1. Ag-Zn-Ga-Al compound AgZn2GaAl [P21/m, No. 11]: DFT-r2SCAN distance between the nearest gallium and aluminum atoms 2.62 Å, NN Zn–Zn separation 2.63 Å, distance between the nearest silver and gallium atoms 2.66 Å